DFT results

Task: estimate the r²SCAN+rVV10 shifted to the HSE06 gap result for SnAg2SrBr6 (R-3, no. 148).
Answer: direct absorption onset at α = 1 μm⁻¹ 3.74 eV, theoretical excess of the optical onset over the energy gap 0.11 eV, direct absorption onset at α = 10 μm⁻¹ 3.84 eV, direct optical absorption coefficient α at λ = 589 nm 0.00 per μm and photovoltaic efficiency limit of a 0.5 μm film from direct optical transitions 0.4 %

Q: What does r²SCAN+rVV10 shifted to the HSE06 gap give for Rb2BrF (P4/nmm, no. 129)?
A: The direct absorption onset at α = 1 μm⁻¹ is 5.58 eV, the theoretical excess of the optical onset over the energy gap is 0.01 eV, the direct absorption onset at α = 10 μm⁻¹ is 6.11 eV, the direct optical absorption coefficient α at λ = 589 nm is 0.00 per μm and the photovoltaic efficiency limit of a 0.5 μm film from direct optical transitions is 0.0 %.

Q: What does r²SCAN shifted to the HSE06 gap give for Cu3LiRb2F12 (R-3m, no. 166)?
A: The direct absorption onset at α = 1 μm⁻¹ is 3.04 eV, the theoretical excess of the optical onset over the energy gap is 0.04 eV, the direct absorption onset at α = 10 μm⁻¹ is 3.04 eV, the direct optical absorption coefficient α at λ = 589 nm is 0.00 per μm and the photovoltaic efficiency limit of a 0.5 μm film from direct optical transitions is 4.1 %.

Task: estimate the r²SCAN shifted to the HSE06 gap result for GaTiSbO6 (P42nm).
Answer: direct absorption onset at α = 1 μm⁻¹ 4.41 eV, theoretical excess of the optical onset over the energy gap 0.98 eV, direct absorption onset at α = 10 μm⁻¹ 4.98 eV, direct optical absorption coefficient α at λ = 589 nm 0.00 per μm and photovoltaic efficiency limit of a 0.5 μm film from direct optical transitions 0.0 %